First-principles data

Fe(CO₃)(O₂) [P1, #1] by r2SCAN+U+rVV10 → conduction-band effective mass at 4° from [1−11] 11 m₀, conduction-band effective mass at 18° from [111] 14 m₀
HfAu [P4/nmm, #129] by DFT-PBEsol → rigidity modulus 69 GPa, Young's modulus 180 GPa
PtTeSe on antimonene by HSE06 with r2SCAN's spin-orbit shift → calculated band gap Eg of the bottom layer 1.47 eV, calculated band gap Eg of the top layer 1.13 eV
SrBi₂O₆ [P6₃/mcm, #193] by r2SCAN shifted to the HSE06 gap → index of refraction at 589 nm for light polarized perpendicular to the c-axis 2.10, refractive index n in the crystallographic c direction at λ = 589 nm 2.04
SF₆ [C2/m, #12] by r2SCAN+rVV10 shifted to the HSE06 gap → n∞ 1.40, high-frequency dielectric constant 1.95, n at 589 nm 1.40, zero-frequency electronic birefringence Δn(0) 0.000, birefringence at a wavelength of 589 nm 0.000, reciprocal dispersive power 140
Ba₅Bi₃O (100) surface [I4/mcm, #140], 2 Ba termination above Bi by r2SCAN+rVV10 → outward displacement of the outermost Ba atoms relative to the slab centre -0.06 Å
Cs4Ge3Br10 [I4/mmm] by r2SCAN+rVV10 shifted to the HSE06 gap → calculated E_onset − Eg 0.00 eV, direct absorption onset at α = 10 μm⁻¹ 2.13 eV, α_dir(589 nm) 9.9 per μm, maximum theoretical PV efficiency for a 0.5-micrometer-thick absorber (direct absorption only) 32.5 %
Lu₂Ti₂O₇ [C2/m, #12], 300 K by DFT-r2SCAN → phonon thermal conductivity 5.8 W/m-K, κL (isotopically pure) 5.8 W/m-K, κph with boundary scattering for 100 nm grains 3.7 W/m-K, lattice thermal diffusivity 2.6 mm²/s, heat capacity at constant volume (Cv) 2.22 MJ/(m³ K), specific-heat-weighted anharmonic phonon linewidth in percent of frequency 2.8